Calculations on triclinic C11H9CuIN3O (space group P-1) with r2SCAN + SOC yield a spin-orbit-induced spin splitting in the valence band of 0.00 meV, a valence-band spin-splitting strength αv of 0.00 eV Å, a conduction band spin-splitting energy of 0.00 meV and a spin-splitting coefficient α for conduction electrons of 0.00 eV Å.
Calculations on triclinic C8H13Cl2N5O4Zn (space group P-1) with r2SCAN + SOC yield a spin-orbit-induced spin splitting in the valence band of 0.00 meV, a valence-band spin-splitting strength αv of 0.00 eV Å, a conduction band spin-splitting energy of 0.00 meV and a spin-splitting coefficient α for conduction electrons of 0.00 eV Å.
Calculations on monoclinic Mg2PSe (space group Cm) with r2SCAN + SOC yield a spin-orbit-induced spin splitting in the valence band of 0.00 meV and a conduction band spin-splitting energy of 0.00 meV.
With r2SCAN + SOC, we obtain for triclinic C5H9N2NaO6 (space group P-1) a spin-orbit-induced spin splitting in the valence band of 0.00 meV, a valence-band spin-splitting strength αv of 0.00 eV Å, a conduction band spin-splitting energy of 0.00 meV and a spin-splitting coefficient α for conduction electrons of 0.00 eV Å.
Calculations on triclinic Au2Sb3Xe2F19 (space group P-1) with r2SCAN + SOC yield a spin-orbit-induced spin splitting in the valence band of 0.00 meV, a valence-band spin-splitting strength αv of 0.00 eV Å, a conduction band spin-splitting energy of 0.00 meV and a spin-splitting coefficient α for conduction electrons of 0.00 eV Å.
Calculations on monoclinic bismuth gallium selenide (BiGaSe3) (space group P21/m) with r2SCAN + SOC yield a spin-orbit-induced spin splitting in the valence band of 0.00 meV, a valence-band spin-splitting strength αv of 0.00 eV Å, a conduction band spin-splitting energy of 0.00 meV and a spin-splitting coefficient α for conduction electrons of 0.00 eV Å.
With r2SCAN + SOC, we obtain for monoclinic Ca2Bi2O2Se3 (space group C2/m) a spin-orbit-induced spin splitting in the valence band of 0.00 meV, a valence-band spin-splitting strength αv of 0.00 eV Å, a conduction band spin-splitting energy of 0.00 meV and a spin-splitting coefficient α for conduction electrons of 0.00 eV Å.
With r2SCAN + SOC, we obtain for monoclinic CeCl3F (space group C2/m) a spin-orbit-induced spin splitting in the valence band of 0.00 meV, a valence-band spin-splitting strength αv of 0.00 eV Å, a conduction band spin-splitting energy of 0.00 meV and a spin-splitting coefficient α for conduction electrons of 0.00 eV Å.